First-principles data

zinc blende GeSi (F-43m, cubic), chromium interstitial defect (Cr_i), in the growth that favours it most | r²SCAN with HSE06 band edges | formation energy (charge +2, Fermi level at VBM) 2.56 eV | formation energy (charge +1, Fermi level at VBM) 2.25 eV | formation energy (charge 0, Fermi level at VBM) 3.25 eV | formation energy (charge -1, Fermi level at VBM) 4.47 eV | formation energy (charge -2, Fermi level at VBM) 6.34 eV
HfSe2S (P21/m) | r²SCAN | crystallographic density D_x 6.60 g cm⁻³ | energy relative to competing phases 6 meV per atom | cohesive energy E_c 4.85 eV/atom
GaFe4V3 (R-3m, rhombohedral) | r²SCAN | ρλ product along the least favorable axis 13.4 ×10⁻¹⁶ Ω m² | transport spin polarisation 27 %
Ag5Pb2O6 (P-31m) | r²SCAN | absorption cross section per particle volume (C_abs/V) for a small sphere immersed in water, 400 to 700 nm 9.8 μm²/μm³ | absorption cross section per particle volume (C_abs/V) for a small sphere immersed in water, 700 to 1350 nm 2.6 μm²/μm³
Mn4Al3Si (P4/mmm), +1.5% biaxial strain in the (001) plane | GGA-PBEsol | lattice parameter along the a axis 2.881 Å | c-axis lattice parameter 11.60 Å | crystallographic density D_x 5.671 g cm⁻³ | mean NN distance 2.482 Å | d_min(Si–first shell) 2.393 Å | longest Si–X distance (X = first-shell neighbor) 2.393 Å
Al3AgCa4 (Pmm2, orthorhombic) | r²SCAN | shortest Ag–Al bond length 2.66 Å | nearest-neighbour spacing d(Al–Al) 2.72 Å | shortest Ca–Ag bond length 3.18 Å | shortest Ca–Al bond length 3.21 Å
Ir5RhFe6 (Cmmm, orthorhombic) | r²SCAN | volume 13 Å^3/atom
La2MgSnN (P4/mmm) | r²SCAN | calculated bandgap 0.0 eV
GeSb2Te4(0001) on an Ag2O3(110) substrate | r²SCAN+rVV10 | work of separation W_sep 1.97 J/m² | shortest nearest-neighbour distance across the interface 1.85 Å | interface dipole -1.95 eV
Al6Mn (Cmcm, orthorhombic), (111) surface plane, outermost layer Al, subsurface Al and Al | r²SCAN | change in distance of the outermost Al atoms from the slab midplane on relaxation -0.10 Å
AlGaIn2Sb3As (P1, triclinic), -1% biaxial strain in the (001) plane | r²SCAN | elastic strain energy 1.543 meV per atom | avg. in-plane stress (+ = tension) -0.829 GPa
Pd2Ba2CsSi15 (I-4m2, tetragonal) | r²SCAN | G-modulus 39 GPa | modulus of elasticity in tension 101 GPa
Pt3RhSi4 (Pm, monoclinic) | r²SCAN | elastic stiffness constant C11 335 GPa | elastic stiffness constant C12 151 GPa | elastic stiffness constant C13 120 GPa | elastic stiffness constant C22 272 GPa | elastic stiffness constant C23 165 GPa | elastic stiffness constant C33 329 GPa
amorphous Si84Sr16 oxide | r²SCAN+rVV10 (remark: a learned potential made the glass) | dielectric constant (electronic part) 2.34 | static permittivity ε_s 5.53
Cu2YCaSi2 (P-3m1, trigonal) | r²SCAN | Y 4d PDOS per atom integrated over occupied states 2.0 | E_F-referenced center of mass of the occupied Y 4d partial DOS -2.46 eV | Cu 3d PDOS per atom integrated over occupied states 9.7 | E_F-referenced center of mass of the occupied Cu 3d partial DOS -3.28 eV | Si 3p PDOS per atom integrated over occupied states 3.7 | E_F-referenced center of mass of the occupied Si 3p partial DOS -2.13 eV
BaSr2Sb2 (P-3m1), at 300 K | r²SCAN+rVV10 | median mean free path of heat carriers 22 nm | median phonon group velocity (heat-carrying modes) 2.0 km/s | τ_median of heat-conducting phonons 10 ps
Pb4GeSn3 (P2) | BEEF-vdW | density of states within about 0.2 eV of the Fermi energy 0.256 states/eV per atom
Ba2AgGa4Si3 (P-4m2) | r²SCAN | partial DOS of Ba 5d states at E_F per eV and Ba atom 0.42 | partial DOS of Ag 4d states at E_F per eV and Ag atom 0.069 | partial DOS of Ga 4s states at E_F per eV and Ga atom 0.11 | partial DOS of Ga 4p states at E_F per eV and Ga atom 0.33 | partial DOS of Si 3p states at E_F per eV and Si atom 0.22
crystalline V3AlC4 in contact with amorphous ZrO2, with 4.5 O/nm² at the interface | r²SCAN (remark: a learned potential made the glass; this method failed its lab check) | effective work function 3.714 eV
Rb5PSe4F2 (Amm2) | r²SCAN+rVV10 shifted to the HSE06 gap | refractive index in the long-wavelength limit 1.81 | high-frequency dielectric constant 3.29 | real part of the complex refractive index at 589 nm 1.88 | static electronic birefringence 0.017 | birefringence (λ = 589 nm) 0.021 | lowest photon energy with direct absorption coefficient α_dir ≥ 1 μm⁻¹ 3.10 eV
In8AgPt6 (R-3, rhombohedral) | r²SCAN | density of states at the Fermi level 0.30 per eV per atom
NiCo3Mo2Si6 (Pm, monoclinic) | MACE-MPA-0 (machine-learned potential) | incompressibility 185 GPa
YAlO3 (yttrium monoaluminate) (Pnma, orthorhombic) | r²SCAN | electron density-of-states effective mass 3.5 m_0 | CB effective density of states at room temperature 1.6e+20 per cm³ | energy offset of the second conduction band from the first 0.10 eV | effective mass of holes 2.3 m_0 | valence-band density-of-states effective mass 3.2 m_0 | N_v at room temperature 1.4e+20 per cm³
AgBaAs (P63/mmc, hexagonal), silver self-interstitial (Ag_i) | r²SCAN+rVV10 with HSE06 band edges (remark: further charges may be stable) | zero-phonon line (ZPL) for electron capture at q = 0 0.35 eV | lattice relaxation energy for electron capture by the 0 charge state 0.22 eV | ⟨ħω⟩ (e⁻ capture, initial q = 0) 11 meV | lower-bound Huang-Rhys factor for capture of an electron by the defect with charge 0 21.1 | classical electron capture barrier ΔE_b (initial charge 0) 0.02 eV
AlGaCu2O4 (P-3m1, trigonal) | r²SCAN | √⟨u_c²⟩ of Cu at 298 K 0.056 Å | √⟨u_⊥c²⟩ of Cu at 298 K 0.105 Å | √⟨u_c²⟩ of Ga at 298 K 0.069 Å | √⟨u_⊥c²⟩ of Ga at 298 K 0.056 Å | √⟨u_c²⟩ of Al at 298 K 0.065 Å | √⟨u_⊥c²⟩ of Al at 298 K 0.058 Å
tetragonal scheelite bismuth orthovanadate | B3PW91 | calculated width of the largest electronic gap close to E_F 3.658 eV | calculated ε(lowest unoccupied) − ε(highest occupied) 3.658 eV
Al2Zn2CaBa (P-3m1, trigonal) | LAK | calculated bandgap 0.0 eV
BiLa3O4Se3 (Amm2, orthorhombic), holes in the valence band | HSE06 + SOC | S (600 K, doping 1e+18 cm⁻³) 730 uV/K | S (600 K, doping 1e+19 cm⁻³) 532 uV/K | S (600 K, doping 1e+20 cm⁻³) 334 uV/K | S (600 K, doping 1e+21 cm⁻³) 136 uV/K
NpNaO3 (Cc, monoclinic) | r²SCAN+U | absolute value of the spin moment μ_S at the Np site (SOC included) 1.64 μB | total spin moment M_spin with spin–orbit coupling (SOC) 1.89 μB per formula unit
AlCrAc2O6 (P4/mmm, tetragonal) | GGA-PBEsol (remark: not the ground state) | effective mass of electrons 0.68 m_0
amorphous (HfO2)0.68(TeO2)0.32 | r²SCAN (remark: a learned potential made the glass) | ε(0) 16.784
GaTl2Ge2Si2BO12 (I-4, tetragonal) | r²SCAN | ΔH_f -2.2 eV/atom